Within a learned potential, harmonic, at constant volume, without any electrons' part, on a structure that the potential relaxed and DFT didn't, La2BeO4 in No. 14 is found to have a harmonic heat capacity at 298 K by a learned potential of 132.3 J/(mol K).
Within r2SCAN, Sr3Al4Si2 in No. 12 is found to have an energy above hull of 8 meV/atom, a cohesive energy of 3.64 eV/atom, a states at Fermi level of 0.32 per eV per atom, an unenhanced Sommerfeld coefficient of 6.75 mJ/(mol K²) and a density of 3.02 g/cm³.
Within PBEsol+DMFT, VMo5ZrN7 in No. 160 is found to have an electronic heat capacity coefficient γ of 28.32 mJ/(mol K²).
Y3Ga3Ge2 in No. 63 was studied in r2SCAN, where its energy above hull equals 70 meV/atom, its cohesive energy equals 4.33 eV/atom, its states at Fermi level equals 0.40 per eV per atom, its unenhanced Sommerfeld coefficient equals 7.52 mJ/(mol K²) and its density equals 5.99 g/cm³.